{"formula": "CdZnGe2As4", "sg": "I-4", "case": "+1.6% uniaxial strain along [001], other dimensions held", "xc": "DFT (r2SCAN)", "energy difference ΔE with respect to the unstrained lattice [meV per atom]": 1.713, "applied uniaxial stress (σ > 0 for tension) [GPa]": 1.489}
{"formula": "Hf4VN4", "sg": "I4/m", "xc": "DFT (r2SCAN)", "magnetisation μ0M [T]": 0.13, "spin polarization of the density of states at the Fermi level [%]": -57}